Calculated properties

Calculations on Cs<sub>2</sub>AgPmI<sub>6</sub> (space group #164) with r2SCAN+rVV10 yield an E(VB) − E(VB−1) of 0.00 eV.
With HSE06 with spin–orbit coupling, we obtain for valence-band holes in LuBiO<sub>2</sub> (space group #166) a maximum PF/τ at 300 K of 0.26 ×10¹⁰ W/(m K² s).
Calculations on a (001)-oriented Cu<sub>2</sub>AuGa surface (space group #59) (terminated by Au over Ga) with r2SCAN yield a direction-averaged surface stress (tensile positive) of 1.4 N/m.
With r2SCAN+rVV10, we obtain for a film of cubic TmTl(100) on orthorhombic As<sub>2</sub>O<sub>5</sub>(100) a shortest nearest-neighbour distance across the interface of 2.00 Å and an interface dipole Δ of -2.63 eV.
With r2SCAN+D4, we obtain for HgCr2S4 (space group Fd-3m) a lattice parameter a of 10.254 Å. In experiments on it, a = 10.237 Å (spinel).
With r2SCAN+D3(BJ)+SOC, we obtain for a sheet of Sn2PtS6 (space group C2/m) (2 layers) an orientationally averaged effective hole mass (harmonic average) of 0.517 m_e.
Calculations on HfTe<sub>3</sub> (space group #11) with r2SCAN+rVV10 yield a V<sub>zz</sub>(Hf) of 5.65 ×10²¹ V/m², an EFG asymmetry (Hf) of 0.30, an absolute value of eQV_zz/h at the hafnium nucleus of 460 MHz and a highest nuclear quadrupole resonance frequency of hafnium of 97.7 MHz.
With r2SCAN shifted to the HSE06 gap with spin–orbit coupling, we obtain for C<sub>12</sub>H<sub>12</sub>BIN<sub>8</sub>Pb (space group #2) a n (λ = 589 nm, E at 26° to c) of 1.81, a refractive index for 589 nm light polarised at an angle of 51° to the b-axis of 1.84 and a refractive index for 589 nm light polarised at an angle of 42° to the b-axis of 1.92.